First-principles data

Mg4Mn3Ga3Ge2 in P-6m2; r2SCAN; unit-cell volume: 210.2 Å³; number of formula units Z: 1